First-principles data

When Ni₃Pt₂Cu₃ (Pmmm, #47) is calculated with r2SCAN, the ρλ product along the least favorable axis is 10.3 ×10⁻¹⁶ Ω m² and the degree of transport spin polarisation is 55 %.
When Ca2IrPtZn (Imm2) is calculated with r2SCAN, the number of 5d electrons per iridium atom in filled states is 8.7, the centroid of the occupied Ir 5d PDOS (EF = 0) is -2.07 eV, the number of 5d electrons per platinum atom in filled states is 9.4, the centroid of the occupied Pt 5d PDOS (EF = 0) is -3.19 eV, the number of 3d electrons per zinc atom in filled states is 10 and the centroid of the occupied Zn 3d PDOS (EF = 0) is -7.16 eV.
When β-pyrochlore CsOs₂O₆ is calculated with rVV10, the unit-cell parameter a is 10.281 Å. When it is measured, a = 10.149 Å (β-pyrochlore).
We ran r²SCAN+rVV10 on RbMnP (P4/nmm) and found that its mean Rb on-site force constant is 41 N/m, its mean Mn on-site force constant is 106 N/m and its mean P on-site force constant is 110 N/m.